{"compound": "Sc2TeSe", "space_group": "P-6m2", "method": "r2SCAN meta-GGA", "E above hull [meV per atom]": 66, "cohesive energy [eV per atom]": 4.76, "density of states at the Fermi energy [per eV per atom]": 0.59, "γ_band [mJ/(mol K²)]": 5.52, "calculated density [g/cm3]": 5.33, "formation energy per atom including spin-orbit coupling [eV per atom]": -1.539}
{"compound": "Ag2PdSc", "space_group": "F-43m, no. 216", "method": "r2SCAN meta-GGA", "E above hull [meV per atom]": 80, "cohesive energy [eV per atom]": 3.85, "density of states at the Fermi energy [per eV per atom]": 0.49, "γ_band [mJ/(mol K²)]": 4.60, "calculated density [g/cm3]": 8.73}